{"formula": "YMgGa", "sg": "P-62m, hexagonal", "xc": "r²SCAN", "net magnetic moment [μB/atom]": 0.00}
{"formula": "TeS₂", "sg": "P-3, trigonal", "xc": "rev-vdW-DF2", "net magnetic moment [μB/atom]": 0.00}
{"formula": "MnFe2Pt", "sg": "I-4m2", "case": "on the lattice of MoFe2Pt", "xc": "LDA", "remark": "doubtful", "net magnetic moment [μB/atom]": 0.44}
{"formula": "SrHfPtAu₂", "sg": "P2₁/m, monoclinic", "xc": "r²SCAN", "net magnetic moment [μB/atom]": 0.00}
{"formula": "CoPt₄Ge₃", "sg": "I4/mmm, tetragonal", "xc": "BLYP", "net magnetic moment [μB/atom]": 0.00}
{"formula": "Na2TlTiBr6", "sg": "P1", "xc": "r2SCAN+U+rVV10", "net magnetic moment [μB/atom]": 0.10}
{"formula": "GdCu₄Ga", "sg": "F-43m, cubic", "xc": "HSE06", "net magnetic moment [μB/atom]": 1.17}
{"formula": "ordered inverse spinel Zn₂TiO₄", "xc": "r²SCAN", "net magnetic moment [μB/atom]": 0.00}